First-principles data

Calculations on the (110) surface of NiTeO$_{4}$ (Imma) (6.4 Å slab) with DFT-r2SCAN (remark: not the ground state) yield a surface electron affinity (EA) of 5.64 eV. With r²SCAN+U, we obtain for the (010) surface of Sr2Mn(PO4)(P2O7) (P21/c) (ending in Sr (out of SrMnPO3) over O, O (out of PO3), O, PO2 (out of PO3), MnPO (out of SrMnPO) and 2 O, from the bulk band edges) a surface electron affinity (EA) of 5.08 eV. With DFT-PBEsol, we obtain for the (001) surface of scheelite-type LuPO$_{4}$ (8.2 Å slab) a surface electron affinity (EA) of 2.34 eV. Calculations on the (20$\bar{1}$) surface of PdGeSeS$_{2}$ (C2/m) (top layer Se, then Pd, from the bulk band edges) with r²SCAN+rVV10 yield a surface electron affinity (EA) of 4.61 eV. With DFT-HSE06, we obtain for the (010) surface of Ba$_{5}$P$_{4}$ (Pnma) (top layer P, then 2 Ba, from the bulk band edges) a surface electron affinity (EA) of 2.80 eV. Calculations on the (001) surface of Ir$_{2}$Y$_{5}$O$_{12}$ (C2/m) (top layer a half layer of Ir, then 2 O, from the bulk band edges) with DFT-r2SCAN yield a surface electron affinity (EA) of 5.59 eV. With HSE12s, we obtain for a two-dimensional (2D) nanosheet of SnZnO$_{3}$ (2L, θ = 0°, O aligned over a deeper O atom) (remark: doubtful) an electron affinity (EA) of 6.02 eV. Calculations on a two-dimensional (2D) nanosheet of Bi$_{2}$Sb$_{2}$Ga$_{2}$Te$_{9}$ (C2/m) (layer number N = 1) with HISS (remark: doubtful: this k-mesh is coarse for a metal) yield a surface electron affinity (EA) of 4.51 eV. With r²SCAN+rVV10, we obtain for the (001) surface of Ga$_{2}$SiTe (I$\bar{4}$2d) (top layer a half layer of Ga, then SiTe, from the bulk band edges) a surface electron affinity (EA) of 3.70 eV. Calculations on the (110) surface of Ni$_{5}$O$_{8}$ (C2/m) (top layer O, then Ni, from the bulk band edges) with DFT-HSE06 yield a surface electron affinity (EA) of 3.66 eV. Calculations on the (01-1) surface of Ba3Sb2O6 (P-1) (ending in Ba over O, from the bulk band edges) with DFT-r2SCAN yield a surface electron affinity (EA) of 0.46 eV. With r²SCAN+rVV10, we obtain for the (100) surface of C$_{8}$H$_{8}$DyNO$_{9}$ (P$\bar{1}$) (top layer H (out of HO), then H, H, O (out of HO) and CH, from the bulk band edges) (remark: 4f levels left out) a surface electron affinity (EA) of 2.70 eV.